At the r2SCAN+rVV10 level, MnZrTe3 (P21/m) shows an elastic stiffness C11 of 91.9 GPa, an elastic stiffness C12 of 40.0 GPa, an elastic stiffness C13 of 42.6 GPa, an elastic stiffness C22 of 105 GPa, an elastic stiffness C23 of 35.3 GPa and an elastic stiffness C33 of 124 GPa. According to DFT-r2SCAN, Ca₃Cu₂O₅ (Immm) has an elastic stiffness C44 of 123 GPa, an elastic stiffness C55 of 43.3 GPa and an elastic stiffness C66 of 41.6 GPa. According to DFT-r2SCAN, ScPtZn (Cmcm) has an elastic stiffness C11 of 226 GPa, an elastic stiffness C12 of 110 GPa, an elastic stiffness C13 of 108 GPa, an elastic stiffness C22 of 163 GPa, an elastic stiffness C23 of 93.0 GPa and an elastic stiffness C33 of 207 GPa. At the DFT-r2SCAN level, Pt9AuAl2 (P4/mmm) shows an elastic stiffness C11 of 307 GPa, an elastic stiffness C12 of 216 GPa, an elastic stiffness C13 of 203 GPa, an elastic stiffness C33 of 314 GPa, an elastic stiffness C44 of 74.5 GPa and an elastic stiffness C66 of 108 GPa. At the r2SCAN+U level, AgCoPO₄ (P1̄) shows an elastic stiffness C24 of 15.7 GPa, an elastic stiffness C25 of -5.3 GPa, an elastic stiffness C26 of 3.9 GPa, an elastic stiffness C34 of 17.1 GPa, an elastic stiffness C35 of -5.0 GPa and an elastic stiffness C36 of -0.7 GPa. According to DFT-r2SCAN, Ca3NiGa3Ge2 (P-62m) has an elastic stiffness C11 of 114 GPa, an elastic stiffness C12 of 38.1 GPa, an elastic stiffness C13 of 40.6 GPa, an elastic stiffness C33 of 136 GPa and an elastic stiffness C44 of 62.5 GPa. At the r2SCAN+U level, Fe₂TiO₄ (C2/c) shows an elastic stiffness C44 of 59.7 GPa, an elastic stiffness C55 of 85.9 GPa, an elastic stiffness C66 of 77.9 GPa, an elastic stiffness C15 of 24.5 GPa, an elastic stiffness C25 of -10.6 GPa and an elastic stiffness C35 of 23.2 GPa. According to r2SCAN+U, ScMoO₂ (C2/c) has an elastic stiffness C11 of 376 GPa, an elastic stiffness C12 of 83.1 GPa, an elastic stiffness C13 of 88.5 GPa, an elastic stiffness C22 of 222 GPa, an elastic stiffness C23 of 72.2 GPa and an elastic stiffness C33 of 226 GPa. According to DFT-r2SCAN, RbLu(SO₄)₂ (P2/c) has an elastic stiffness C46 of -0.5 GPa. At the DFT-r2SCAN level, CaLa2PdPt2Sn3 (Amm2) shows an elastic stiffness C44 of 43.6 GPa, an elastic stiffness C55 of 42.2 GPa and an elastic stiffness C66 of 54.1 GPa. At the r2SCAN+rVV10 level, C24H26Cl2N4O12 (P2/c) shows an elastic stiffness C11 of 39.8 GPa, an elastic stiffness C12 of 23.1 GPa, an elastic stiffness C13 of 25.0 GPa, an elastic stiffness C22 of 37.9 GPa, an elastic stiffness C23 of 13.3 GPa and an elastic stiffness C33 of 36.2 GPa. At the DFT-r2SCAN level, LiSbS₂ (C2/c) shows an elastic stiffness C46 of -0.5 GPa. At the DFT-r2SCAN level, Pd₆GeSb (P4/mmm) shows an elastic stiffness C11 of 219 GPa, an elastic stiffness C12 of 139 GPa, an elastic stiffness C13 of 140 GPa, an elastic stiffness C33 of 223 GPa, an elastic stiffness C44 of 59.6 GPa and an elastic stiffness C66 of 56.9 GPa. According to DFT-r2SCAN, CoIrAl₂ (Fm3̄m) has an elastic stiffness C11 of 286 GPa, an elastic stiffness C12 of 161 GPa and an elastic stiffness C44 of 138 GPa. At the DFT-r2SCAN level, FeSbS (P21/c) shows an elastic stiffness C44 of 98.5 GPa, an elastic stiffness C55 of 91.1 GPa, an elastic stiffness C66 of 116 GPa, an elastic stiffness C15 of 9.7 GPa, an elastic stiffness C25 of -17.9 GPa and an elastic stiffness C35 of -16.6 GPa. According to DFT-r2SCAN, EuCd₂P₂ (P3̄m1) has an elastic stiffness C11 of 123 GPa, an elastic stiffness C12 of 37.7 GPa, an elastic stiffness C13 of 34.3 GPa, an elastic stiffness C33 of 93.7 GPa, an elastic stiffness C44 of 35.5 GPa and an elastic stiffness C14 of 2.6 GPa. At the DFT-r2SCAN level, LaYMg₂ (Fm3̄m) shows an elastic stiffness C11 of 52.3 GPa, an elastic stiffness C12 of 30.9 GPa and an elastic stiffness C44 of 37.3 GPa. According to r2SCAN+rVV10, CH₈BeF₄LiNO (P2₁/c) has an elastic stiffness C11 of 32.4 GPa, an elastic stiffness C12 of 10.7 GPa, an elastic stiffness C13 of 18.6 GPa, an elastic stiffness C22 of 35.1 GPa, an elastic stiffness C23 of 14.6 GPa and an elastic stiffness C33 of 44.7 GPa. According to r2SCAN+rVV10, C₁₁H₁₁NO₅Zn (P1̄) has an elastic stiffness C11 of 28.7 GPa, an elastic stiffness C12 of 28.1 GPa, an elastic stiffness C13 of 11.3 GPa, an elastic stiffness C22 of 52.3 GPa, an elastic stiffness C23 of 7.3 GPa and an elastic stiffness C33 of 22.1 GPa. According to r2SCAN+rVV10, GeSbTe₃ (R3m) has an elastic stiffness C11 of 64.8 GPa, an elastic stiffness C12 of 36.7 GPa, an elastic stiffness C13 of 20.1 GPa, an elastic stiffness C33 of 35.7 GPa, an elastic stiffness C44 of 7.8 GPa and an elastic stiffness C14 of -3.0 GPa. At the r2SCAN+rVV10 level, ZnAl₂Te₃Se (P1) shows an elastic stiffness C45 of -0.2 GPa, an elastic stiffness C46 of -0.1 GPa and an elastic stiffness C56 of 0.5 GPa. At the DFT-r2SCAN level, ordered Zr₀.₈Ti₀.₂Ru (P4/mmm) shows an elastic stiffness C11 of 372 GPa, an elastic stiffness C12 of 107 GPa, an elastic stiffness C13 of 113 GPa, an elastic stiffness C33 of 373 GPa, an elastic stiffness C44 of 70.0 GPa and an elastic stiffness C66 of 71.0 GPa. According to DFT-r2SCAN, Ca₄RhZn (C2/c) has an elastic stiffness C46 of 0.5 GPa. At the r2SCAN+rVV10 and r2SCAN level, Ag₂CdGeTe₄ (I4̄) shows an elastic stiffness C16 of -0.2 GPa. According to DFT-r2SCAN, ScTiN (Pnma) has an elastic stiffness C11 of 315 GPa, an elastic stiffness C12 of 62.6 GPa, an elastic stiffness C13 of 33.5 GPa, an elastic stiffness C22 of 305 GPa, an elastic stiffness C23 of 56.6 GPa and an elastic stiffness C33 of 249 GPa. At the DFT-r2SCAN level, Pr₂Ni₂In (P4/mbm) shows an elastic stiffness C11 of 101 GPa, an elastic stiffness C12 of 57.8 GPa, an elastic stiffness C13 of 61.4 GPa, an elastic stiffness C33 of 102 GPa, an elastic stiffness C44 of 42.4 GPa and an elastic stiffness C66 of 38.4 GPa. According to r2SCAN+rVV10, Er₇IrI₁₂ (R3̄) has an elastic stiffness C15 of -0.5 GPa. At the r2SCAN+rVV10 level, CH5NaO6P2 (P21/c) shows an elastic stiffness C11 of 54.9 GPa, an elastic stiffness C12 of 12.9 GPa, an elastic stiffness C13 of 26.8 GPa, an elastic stiffness C22 of 59.8 GPa, an elastic stiffness C23 of 13.4 GPa and an elastic stiffness C33 of 47.5 GPa. According to DFT-r2SCAN, La₂PdAu₃ (Pmm2) (remark: elastically unstable) has an elastic stiffness C11 of 89.0 GPa, an elastic stiffness C12 of 63.7 GPa, an elastic stiffness C13 of 44.7 GPa, an elastic stiffness C22 of 131 GPa, an elastic stiffness C23 of 120 GPa and an elastic stiffness C33 of 137 GPa. According to DFT-r2SCAN, Sc₃Cu₂Ga (P3̄m1) has an elastic stiffness C11 of 162 GPa, an elastic stiffness C12 of 66.1 GPa, an elastic stiffness C13 of 50.7 GPa, an elastic stiffness C33 of 176 GPa, an elastic stiffness C44 of 40.8 GPa and an elastic stiffness C14 of -18.3 GPa. At the r2SCAN+rVV10 level, MnCrSe4 (P2/m) shows an elastic stiffness C11 of 46.6 GPa, an elastic stiffness C12 of 28.6 GPa, an elastic stiffness C13 of 28.8 GPa, an elastic stiffness C22 of 105 GPa, an elastic stiffness C23 of 31.3 GPa and an elastic stiffness C33 of 107 GPa. At the DFT-r2SCAN level, Hf₂CoCu₃Al₂ (P3m1) shows an elastic stiffness C11 of 254 GPa, an elastic stiffness C12 of 89.0 GPa, an elastic stiffness C13 of 87.3 GPa, an elastic stiffness C33 of 260 GPa, an elastic stiffness C44 of 80.0 GPa and an elastic stiffness C14 of 5.5 GPa.